compound	symmetry	case	method	result
GdScO3	P63/mmc	(10-10) slab, ScO2-terminated, with Gd2O2 beneath	r2SCAN	atom-projected moment m of the Gd atoms closest to the surface 6.84 Bohr magnetons
FeSbTe	P21/c	(001) slab, SbTe-terminated, with 2 Fe beneath	r2SCAN	atom-projected moment m of the Fe atoms closest to the surface 2.49 Bohr magnetons
Fe5Ni3	Cmmm	(110) slab, terminated by half a plane of FeNi, with Fe beneath	r2SCAN	atom-projected moment m of the Ni atoms closest to the surface 0.89 Bohr magnetons; atom-projected moment m of the Fe atoms closest to the surface 3.09 Bohr magnetons